First-principles data

formula, space group, functional, remark, result
Li14Mn2S9, P-3, r²SCAN, -, site-averaged Mn spin moment (incl. induced contributions) 5 μB
CrSnVO6, "P4_2nm, #102", r2SCAN+U, -, site-averaged Cr spin moment (incl. induced contributions) 3 μB
CsYMnTe3, "Cmcm, #63", r²SCAN, -, site-averaged Mn spin moment (incl. induced contributions) 4.9 μB
Zr3V2Ge3, "P6_3/mcm, #193", r²SCAN, "The state that began with all its spins parallel has lost its moments, and lies 117 meV per spin above this order in r2SCAN, which is far less than parallel spins do in the model. So its spins don't follow the model, and none of these values can be relied on", site-averaged V spin moment (incl. induced contributions) 1.39 μB